r²SCAN predicts that AgAl5 [C2/m] has an electron-phonon coupling constant λ of 0.477 and an electrons' mean free path at 300 K of 12.84 nm.

PBEsol predicts that MnP-type NiSi [Pnma] (+2.25% uniaxial strain along [010]) has an electron-phonon coupling constant λ of 0.186 and an electrons' mean free path at 300 K of 17.14 nm.